With DFT-PBEsol, we obtain for orthorhombic Rb2PdSSe [Imm2, orthorhombic] a volume of the unit cell (10 atoms) of 271.1 Å³.